We ran PBEsol+D3 on a neutral vacant Al site (site 1 of 2) in ordered Al$_{0.5}$Ga$_{0.5}$N in P3m1, trigonal (32 atoms per supercell, pure elements as reference) (remark: doubtful: it includes the strain energy of another functional's geometry) and found that its formation energy E$_{f}$ is 9.34 eV. When YGe in F-43m is calculated with r2SCAN meta-GGA, the calculated bandgap is 0.00 eV. In experiments on YGe (Cmcm), the band gap is 0 eV (metallic, no gap). When Eu2O2S in P-3m1 is calculated with HSE06 hybrid DFT, the mean atomic volume is 17.3 Å³/atom. We ran HSE06 hybrid DFT on (NH4)2Cd(NH3)2(C2O4)Cl2 in P-1 and found that its calculated direct gap E$_{g}$^dir is 5.21 eV and its calculated E$_{gap}$ with SO coupling is 4.93 eV. We ran r²SCAN+rVV10 on the (10-14) surface of MgScAlO4 in R3m (remark: may be polar) and found that its surface energy γ is 1.85 J m⁻². When Rb2ZnCo3F12 in P-1 is calculated with r²SCAN+U, the average Bader volume of Rb is 30.0 Å^3, the average Bader volume of Zn is 8.4 Å^3, the average Bader volume of Co is 7.7 Å^3 and the average Bader volume of F is 14.8 Å^3. We ran r²SCAN with HSE06 band edges on a substitutional Al impurity at the Ga site in wurtzite gallium nitride (at the chemical potential limit most favorable to the defect) and found that its ΔH$_{f}$ (E$_{F}$ = E$_{VBM}$ + E$_{g}$/2) is -0.05 eV. We ran r2SCAN meta-GGA on W$_{6}$Fe$_{7}$ μ phase(01$\bar{1}$2) surface (outermost layer W$_{2}$Fe$_{2}$, subsurface Fe) and found that its work function φ is 4.54 eV.